r2SCAN+U gives Cs2BaNpF8 in I-4m2, tetragonal an occupation n_5p per Cs atom of 5.9, a VBM-referenced center of mass of the occupied Cs 5p partial DOS of -6.00 eV, an occupation n_5p per Ba atom of 5.9, a VBM-referenced center of mass of the occupied Ba 5p partial DOS of -10.63 eV, an occupation n_6d per Np atom of 1.1 and a VBM-referenced center of mass of the occupied Np 6d partial DOS of -3.87 eV.
r2SCAN with HSE06 band edges gives AlGaN2(0001) contacted by YRh2 (remark: this method failed its lab check) a φ_Bn of 1.73 eV and a φ_Bp of 2.45 eV.
r2SCAN+U gives ZnNiMnO4 in P4122, tetragonal an electron eff. mass (ab plane) of 1.5 m₀ and an effective electron mass in the c direction of 3.3 m₀.
r2SCAN with HSE06 band edges gives a V_S center in SrAl2S4 in Fddd, orthorhombic (32h site at (0.0, 0.25, 0.67), under the most favorable growth conditions for the defect) (remark: further charges may be stable) a formation energy with the Fermi level at midgap of 1.77 eV.
r2SCAN meta-GGA predicts that Sc2CrTeO8 in Cmmm, orthorhombic (temp. 600 K) has a Λ_median of heat-carrying phonons of 20 nm, a median v_g of heat-carrying phonons of 4.1 km/s and a thermal-conductivity-weighted median phonon lifetime of 4.5 ps.
r2SCAN meta-GGA gives EuHfSi2O7 in C2, monoclinic an occupation n_5d per Eu atom of 0.8, a VBM-referenced center of mass of the occupied Eu 5d partial DOS of -7.14 eV, an occupation n_4f per Eu atom of 6.9, a VBM-referenced center of mass of the occupied Eu 4f partial DOS of -0.09 eV, an occupation n_5d per Hf atom of 1.6 and a VBM-referenced center of mass of the occupied Hf 5d partial DOS of -7.85 eV.
r2SCAN meta-GGA predicts that wittichenite (BiCu3S3) has a modulus of rigidity of 14 GPa and a modulus of elasticity of 39 GPa.
r2SCAN+rVV10 shifted to the HSE06 gap gives Rb2YPuSe4 in P2/m, monoclinic a calculated absorption onset relative to the band gap of 0.25 eV, an optical absorption edge at 10 μm⁻¹ (direct transitions only) of 3.50 eV, an α_dir(589 nm) of 0.093 per μm and an ideal solar cell efficiency η (thickness L = 0.5 μm, direct absorption) of 15.0 %.
r2SCAN+rVV10 shifted to the HSE06 gap gives Tl3BrCl2 in Immm, orthorhombic a refractive index n_a at 589 nm of 2.24, an index of refraction along b at a wavelength of 589 nm of 2.25 and an index of refraction for c-polarized light (589 nm) of 2.24.
r2SCAN meta-GGA gives IrSbS3 in Pnma, orthorhombic a volumetric mass density of 6.76 g/cm^3, an energy above the convex hull of competing phases of 29 meV atom⁻¹ and an E_coh per atom of 4.14 eV atom⁻¹.
r2SCAN meta-GGA gives LaNi2Zn9 in I41/amd an Im ε_inter at ħω = 3 eV of 13 and an Im ε_inter at ħω = 5 eV of 6.8.
r2SCAN+SOC predicts that holes in the valence band of CdIn4Sb4Se in R3m, rhombohedral (remark: The undoped crystal's own electrons and holes change the coefficient by 10 μV/K or more up to 10¹⁸ per cm³ at 300 K, up to 10¹⁹ at 600 K and up to 10²⁰ at 900 K, and the second set's often at heavier doping and lower temperature too. Those values, of which some even have their sign reversed, hang on the gap, and on giving electrons and holes the same relaxation time. r2SCAN can close a real gap. HSE06 gives these bands a gap of 0.09 eV) has a thermoelectric power at 600 K and a carrier density of 1e+18 cm⁻³ of -26 μV K⁻¹, a thermoelectric power at 600 K and a carrier density of 1e+19 cm⁻³ of 97 μV K⁻¹ and a thermoelectric power at 600 K and a carrier density of 1e+20 cm⁻³ of 89 μV K⁻¹.
r2SCAN meta-GGA predicts that Ni15IrGe4 in P4/mmm, tetragonal has a plasma energy of 2.47 eV, a square root of the mean-square Fermi velocity of 1.92 ×10⁵ m/s, a bulk resistivity × electron mean free path of 18.5 ×10⁻¹⁶ Ω m², a smallest principal plasma frequency of 1.67 eV, a maximum plasma energy ħω_p of 2.79 eV and a ρ_0λ along the best axis of 14.9 ×10⁻¹⁶ Ω m².
r2SCAN meta-GGA gives Co3PtN in Pm-3m, cubic (under biaxial strain of +2% in the (001) plane, other dimensions fixed) a lowest q = 0 optical phonon frequency ν_opt (minus sign if imaginary) of 120.9 cm⁻¹.
r2SCAN+rVV10 and PBEsol+U predicts that BaLa2MnSe5 in I4/mcm, tetragonal has a high-frequency dielectric constant ε_∞ of 8.28, an ionic contribution to the dielectric constant of 13.7, an optical refractive index of 2.88, a refractive index anisotropy (Δn) of 0.063, a reflectivity below the band gap of 0.234 and an electronic polarizability α_e of 41.6 Å³ per formula unit.
HSE06 hybrid DFT predicts that Ca on La's site next to a vacancy of O in rhombohedral LaAlO3 in R-3c (remark: a level of Ca_La–v_O may be missing) has an E_bind (neutral pair from neutral constituents, isolated defects minus complex) of 3.80 eV.
HSE06+SOC gives holes in AlSbO4 in Cmmm a thermoelectric power at 600 K and a carrier density of 1e+18 cm⁻³ of 623 μV K⁻¹, a thermoelectric power at 600 K and a carrier density of 1e+19 cm⁻³ of 425 μV K⁻¹, a thermoelectric power at 600 K and a carrier density of 1e+20 cm⁻³ of 234 μV K⁻¹ and a thermoelectric power at 600 K and a carrier density of 1e+21 cm⁻³ of 85 μV K⁻¹.
r2SCAN meta-GGA gives FeB2 in Pnma, orthorhombic a lattice contribution to the thermal conductivity along a at 300 K (Boltzmann transport, r2SCAN functional) of 50.58 W/m·K, a κ_L along b at 300 K (r2SCAN, phonon BTE) of 57.00 W/m·K, a c-axis lattice thermal conductivity at 300 K from the Boltzmann transport equation with r2SCAN of 51.62 W/m·K, a mean free path above which phonons carry half of the heat at 300 K (Boltzmann transport, r²SCAN) of 79.5 nm, an isotropic average of the lattice thermal conductivity tensor at 300 K without isotopic disorder (phonon Boltzmann equation, r2SCAN meta-GGA) of 55.85 W/m·K and a 4ph scattering rate Γ_4ph normalised by the total rate for heat-carrying modes at 300 K (BTE with r2SCAN force constants) of 2.3 %.
HISS predicts that a WSi(001) slab in P4/nmm, tetragonal (slab thickness = 11.2 Å) has a density of states N(E) averaged over approximately E_F ± 0.2 eV of 0.684 states/eV per atom.
HSE06 hybrid DFT gives a CuAl3P2Se2(001) slab in P-4m2, tetragonal (top layer a half layer of Cu, then Se, from the bulk band edges) a VBM depth below vacuum of 5.4 eV.
HSE06 hybrid DFT gives La2O2Te in I4/mmm, tetragonal a calculated band gap E_g of 2.8 eV.
r2SCAN meta-GGA gives Sr9Cu2Zn4O14 in C2/m, monoclinic an electronic band gap at the r2SCAN level without SOC of 2.34 eV.
r2SCAN meta-GGA gives YCo2GeSi in I4mm a bulk modulus K of 148 GPa.
HSE06+SOC predicts that an AlP/AlxGa1−xP (x = 0.375) heterostructure, strained to GaP (001) has a conduction-band offset (Al0.375Ga0.625P minus AlP) of 0.390 eV, a valence-band offset (AlP minus Al0.375Ga0.625P) of -0.379 eV, a calculated band gap E_g of AlP of 2.204 eV and a calculated band gap E_g of Al0.375Ga0.625P of 2.215 eV.
r2SCAN+rVV10 predicts that Sn3Te2Se in C2/c has a density of electronic states at ε_F of 0.006 per eV per atom.
r2SCAN+rVV10 predicts that monolayer PtTe2 on Ru(10-11) has an unrelaxed work of separation W_sep of 2.008 J/m2, an interface distance d of 2.233 Å, a work function Φ of the contact of 5.124 eV and a sheet-induced vacuum level shift of -0.407 eV.
r2SCAN meta-GGA predicts that Sc2CO in R-3m, rhombohedral has a ΔE_f of -2.1 eV atom⁻¹.
r2SCAN meta-GGA gives Pr2SeH4 in R-3m a density of states N(E) averaged over approximately E_F ± 0.2 eV of 1.576 states/eV per atom, an electron spin polarization in an energy window around E_F of 99.99 % and a max. atomic spin moment m_s of 1.851 μ_B.
PBEsol+D3 predicts that F in Fmmm, orthorhombic (pressurized to 2 GPa) has a lowest q = 0 optical phonon frequency ν_opt (minus sign if imaginary) of -45.94 cm⁻¹.
r2SCAN with HSE06 band edges gives a V_Si center in ordered ZnGe0.5Si0.5N2 in P21, monoclinic (remark: further charges may be stable) a zero-phonon line for hole capture in charge state 0 of 2.14 eV, a relaxation energy for hole capture in charge state 0 of 0.65 eV, a mean phonon energy E_ph for capture of a hole by the 0 charge state of 62 meV, a lower limit on the Huang–Rhys factor for hole capture by a center of charge 0 of 10.5, a classical barrier height E_b for nonradiative h⁺ capture at q = 0 of 0.84 eV and a peak photon energy emitted if hole capture by the 0 charge state is radiative of 1.49 eV.
WC predicts that Sc2S in P-3m1, trigonal (+2.4% [1-100] uniaxial strain) has a lowest q = 0 optical phonon frequency ν_opt (minus sign if imaginary) of 177.6 cm⁻¹.
r2SCAN meta-GGA predicts that LiAgFe2S4 in Pc has a largest atom-resolved magnetic moment of 3.42 μ_B, a magnetization of 0.00 T and an E(lowest non-FM order) − E(FM) of -496 meV per magnetic atom.